crystal	symmetry	functional	result
tantalum titanium chromium oxide (Ta2TiCrO8)	Imm2	PET-OMat-S (machine-learned potential)	volume of the conventional unit cell (24 atoms) 274.0 Å³; volume per atom 11.42 Å³
NbTaScLuO8	P2	PBE	volume of the unit cell (Z = 1) 147.0 Å³
Li4K4SeSTe2	I4mm	BLYP+D3(BJ)	cell volume 580.6 Å³; number of formula units Z 2
ScNi2GaAl4 intermetallic	I4/mmm	r2SCAN	volume of the conventional unit cell (Z = 2) 231.8 Å³
Mg12As6BiP	R-3m	PET-OMAD-S (machine-learned potential)	unit cell volume (hexagonal axes, 60 atoms) 1438 Å³
Cd2Zn2Se3Te	Pm	AM05	conventional cell volume 218.5 Å³; number of formula units Z 1
3C-SiC	F-43m	r2SCAN	volume of the unit cell 82.64 Å³; number of formula units Z 4; volume per atom 10.33 Å³
α-CF4	-	rev-vdW-DF2	cell volume V 271.4 Å³; number of formula units Z 4